DFT results

[DFT-r2SCAN] (101)-oriented tetragonal Sc4HfPd5 surface (No. 123), slab thickness = 12.8 Å: work function = 3.69 eV
[DFT-r2SCAN] (001)-oriented orthorhombic Cr2FeP3 surface (No. 62): work function = 5.08 eV
[DFT-r2SCAN] (001)-oriented orthorhombic NbWMo2B4 surface (No. 38), terminated by 2 B over NbW: work function = 4.52 eV
[DFT-r2SCAN] UCu2Ge2 (I4/mmm), (101) surface, ending in Cu over Ge: work function = 4.67 eV
[DFT-r2SCAN] (100)-oriented tetragonal Ni2Pd3 surface (No. 129): work function = 4.50 eV
[DFT-r2SCAN] CePdTl (P-62m), (0001) surface, ending in Pd2Tl3 over Ce3Pd: work function = 3.94 eV
[DFT-PBEsol] (110)-oriented cubic ScRu2Sb surface (No. 225): work function = 4.12 eV
[DFT-r2SCAN] (100)-oriented cubic TiV3N4 surface (No. 221), terminated by TiVN2 over V2N2: work function = 3.07 eV
[DFT-r2SCAN] (0001)-oriented hexagonal Zr5GeSb3 surface (No. 193): work function = 3.37 eV
[DFT-r2SCAN] (100)-oriented fcc Fe23B6 surface: work function = 4.37 eV
[DFT-PBEsol] Ba3MnN3 (P63/m), (0001) surface, 5.4 Å film: work function = 2.22 eV
[DFT-r2SCAN] (100)-oriented cubic ReAl12 surface (No. 204), terminated by 4 Al over ReAl4: work function = 4.02 eV
[DFT (LDA)] Zr2PtSi2 (Immm), (100) surface, 7.6 Å film: work function = 4.36 eV
[DFT-r2SCAN] TiRh4Zn2Al (P4/mmm), (101) surface, ending in half a plane of Rh over 2 Zn: work function = 4.61 eV
[DFT (LDA)] (110)-oriented cubic Y2CoZn surface (No. 225), slab thickness = 4.8 Å: work function = 3.08 eV
[DFT-r2SCAN] Mn3Co4Si (I4/mmm), (101) surface, ending in half a plane of Mn over Co, Mn, Co and Si: work function = 4.10 eV